{"formula": "Ta2NiAs", "sg": "Amm2", "xc": "r²SCAN", "worst-axis resistivity scaling figure of merit ρ0 × λ [×10⁻¹⁶ Ω m²]": 16.9}
{"formula": "NbGe", "sg": "P212121", "xc": "r²SCAN", "worst-axis resistivity scaling figure of merit ρ0 × λ [×10⁻¹⁶ Ω m²]": 44.9}